{"compound": "Mo₃(OH)I₅", "space_group": "C2/c, No. 15", "method": "r2SCAN", "unit cell volume [Å³]": 2493, "number of formula units Z": 8}